First-principles data

Compound  Space group  Functional  Result
Ga4Al3As7  P1  GFN1-xTB (tight binding)  conventional cell volume 321.7 Å³; number of formula units Z 1
Li6TlPo  R-3m  r²SCAN  conventional cell volume (hexagonal axes, Z = 3) 466.6 Å³
VO2(R)  -  MACE-MPA-0 (machine-learned potential)  conventional cell volume 62.05 Å³; number of atoms in the cell 6
ZnSb2O4  P4_2/mbc  r²SCAN  conventional cell volume 435.7 Å³; number of formula units Z 4; volume per atom 15.56 Å³
Ac4GeTe3  Cmmm  LDA  conventional cell volume (Z = 2) 558.6 Å³
Zn3Cr3O8  R-3m  r2SCAN+U  conventional cell volume (hexagonal axes, Z = 3) 435.1 Å³
Mn2FeGe  F-43m  PET-OMat-S (machine-learned potential)  conventional cell volume (16 atoms) 185.9 Å³
KNaB2O4  R3  r²SCAN  conventional cell volume (hexagonal axes) 906.5 Å³; number of atoms in the cell 72
MgBeTe2  I-42d  r²SCAN  conventional cell volume 444.2 Å³; number of atoms in the cell 16
B1 MgO  -  r2SCAN+D3(BJ)  conventional cell volume 73.58 Å³; number of formula units Z 4; volume per atom 9.198 Å³
Pb2Mg2SeTe3  P-4m2  PBEsol  conventional cell volume 295.1 Å³; number of formula units Z 1; volume per atom 36.89 Å³
MnV5O12  P2/c  r2SCAN+U  conventional cell volume 360.0 Å³; number of atoms in the cell 36
Sr2CuRuO6  I4/m  r²SCAN  conventional cell volume (20 atoms) 238.0 Å³
K2NaPbF8  P2/m  r²SCAN  conventional cell volume (Z = 1) 193.7 Å³; volume per atom 16.14 Å³
SnWO4  P2/c  r²SCAN  conventional cell volume 187.6 Å³; number of formula units Z 2; volume per atom 15.63 Å³
full-Heusler TaFe2Al  Fm-3m  PET-OMat-S (machine-learned potential)  conventional cell volume (Z = 4) 205.6 Å³
D022 TaAl3  -  MS2  conventional cell volume (8 atoms) 124.6 Å³
YSc3Se6  P2_1/m  r²SCAN  conventional cell volume 475.6 Å³; number of atoms in the cell 20
LaMnGe  P4/nmm  PBE  conventional cell volume (Z = 2) 133.3 Å³
Ti2AlO  P6_3/mmc  PBEsol  conventional cell volume 101.1 Å³; number of formula units Z 2; volume per atom 12.64 Å³
GdIn3Ga6Al  R-3c  PBE+U  conventional cell volume (hexagonal axes) 1515 Å³; number of formula units Z 6
HfV2N3  P-3m1  SevenNet-l3i5 (machine-learned potential)  conventional cell volume 57.07 Å³; number of formula units Z 1
HgF2  I-4m2  r²SCAN  conventional cell volume 455.7 Å³; number of formula units Z 10; volume per atom 15.19 Å³
Ba2NiAl  R3m  PET-OMat-S (machine-learned potential)  conventional cell volume (hexagonal axes, 12 atoms) 432.1 Å³